Calculated properties

r2SCAN+U+rVV10 gives Cu2CoBr6 (space group Ibam) a quadrupole coupling size (Co) of 40.8 MHz and a highest NQR line (Co) of 8.74 MHz.
r2SCAN+U predicts that MgNiCoF6 (space group P-31c) has a quadrupole coupling size (Ni) of 0.651 MHz, a highest NQR line (Ni) of 0.325 MHz, a field gradient Vzz (Co) of 9.83 ×10²¹ V/m², a field gradient's asymmetry (Co) of 0.00, a quadrupole coupling size (Co) of 99.8 MHz and a highest NQR line (Co) of 21.4 MHz.
r2SCAN meta-GGA predicts that BaCuGaZn (space group R3m) has a quadrupole coupling size (Cu) of 34.2 MHz, a highest NQR line (Cu) of 17.1 MHz, a field gradient Vzz (Zn) of 8.30 ×10²¹ V/m², a field gradient's asymmetry (Zn) of 0.00, a quadrupole coupling size (Zn) of 24.5 MHz and a highest NQR line (Zn) of 7.35 MHz.
r2SCAN meta-GGA gives NbTaTi (space group Fmm2) a quadrupole coupling size (Ta) of 378 MHz, a highest NQR line (Ta) of 79.4 MHz, a field gradient Vzz (Nb) of 3.26 ×10²¹ V/m², a field gradient's asymmetry (Nb) of 0.44, a quadrupole coupling size (Nb) of 25.2 MHz and a highest NQR line (Nb) of 4.13 MHz.
r2SCAN meta-GGA gives CaCo2SiAs (space group I4mm) a quadrupole coupling size (Co) of 26.3 MHz, a highest NQR line (Co) of 5.10 MHz, a field gradient Vzz (Si) of 4.61 ×10²¹ V/m², a field gradient's asymmetry (Si) of 0.11, a field gradient Vzz (As) of 8.41 ×10²¹ V/m² and a field gradient's asymmetry (As) of 0.01.
r2SCAN+U gives perovskite CoF₃K (space group Pm3̄m) a quadrupole coupling size (Co) of 99.2 MHz, a highest NQR line (Co) of 21.3 MHz, a field gradient Vzz (F) of 8.84 ×10²¹ V/m² and a field gradient's asymmetry (F) of 0.17.
r2SCAN+U predicts that Li₄MnO₆Sb (space group C2) has a quadrupole coupling size (Sb) of 77.8 MHz and a highest NQR line (Sb) of 23.3 MHz.
r2SCAN meta-GGA predicts that LaNbPt2Sn2 (space group Pmn21) has a quadrupole coupling size (Nb) of 18.9 MHz and a highest NQR line (Nb) of 3.14 MHz.